Simulation summary

Q: What does r2SCAN+rVV10 give for LaRh2Ge2 (I4/mmm)?
A: The mean atomic volume is 18.5 Å³ per atom.

Q: What does LAK give for TiSiO4 (F-43m)?
A: The polycrystalline shear modulus in the Voigt-Reuss-Hill approximation is 33.53 GPa, the VRH Young's modulus is 92.24 GPa, the Voigt-Reuss-Hill Poisson ratio ν_VRH is 0.376, the longitudinal sound speed in the polycrystalline material is 9.486 km/s and the aggregate shear-wave velocity V_S is 4.234 km/s.

Q: What does GW (G₀W₀@PBEsol) give for rhombohedral KScTe2 (R-3m)?
A: The computed lowest direct bandgap is 2.530 eV.

Q: What does r²SCAN give for orthorhombic NaIrO3 (Cmcm)?
A: The crystallographic density D_x is 7.84 g/cc, the energy relative to competing phases is -11 meV per atom, the cohesive energy E_c is 4.53 eV atom⁻¹ and the D(E_F) is 0.47 per eV per atom.